alpha-titanium tribromide by rVV10 (remark: other calculations of this phase find no net moment) -> magnetic moment 1.0 μB per formula unit
Fe6In2N (P4/mmm) by LDA (remark: another spin order may be lower) -> magnetic moment 9.43 μB per formula unit
Cu3RuF8 (C2) by r2SCAN -> magnetic moment 3.0 μB per formula unit
Cu2CdSiSe3S (Cm) by HSEsol -> magnetic moment 0.00 μB per formula unit